Th3CmO8 (R-3m); r²SCAN; total magnetization 6 μB per formula unit; saturation magnetization 0.41 T; DOS spin polarization at EF 100 %